Computed values

We ran r²SCAN+U on rhombohedral Hg1 Ni2 O6 Te1 (R3, #146) and found that its mean Bader charge on mercury atoms is 1.13 e, its mean Bader charge on nickel atoms is 1.35 e, its mean Bader charge on tellurium atoms is 3.32 e and its mean Bader charge on oxygen atoms is -1.19 e.
When Ba2HfNbN4 (P4mm) is calculated with r²SCAN, the mean Bader charge on barium atoms is 1.32 e, the mean Bader charge on hafnium atoms is 2.22 e, the mean Bader charge on niobium atoms is 2.13 e and the mean Bader charge on nitrogen atoms is -1.75 e.
We ran r²SCAN on rhombohedral Mg1 N8 Na4 Np3 (R-3m, #166) and found that its mean Bader charge on sodium atoms is 0.84 e, its mean Bader charge on magnesium atoms is 1.73 e, its mean Bader charge on neptunium atoms is 2.30 e and its mean Bader charge on nitrogen atoms is -1.50 e.
We ran r²SCAN on Rh4Ge3As (Pm) and found that its mean Bader charge on rhodium atoms is -0.34 e, its mean Bader charge on germanium atoms is 0.43 e and its mean Bader charge on arsenic atoms is 0.09 e.